Simulation summary

[r2SCAN with HSE06's shift] amorphous Hf45Al33La22 oxide (remark: a learned potential made the glass): computed Tauc bandgap E_g = 5.689 eV, index of refraction at 633 nm = 1.966